Simulation summary

We ran r2SCAN+rVV10 on Ba5BiI5 in C2/m, no. 12 and found that its unit-cell volume (22 atoms) is 1010 Å³.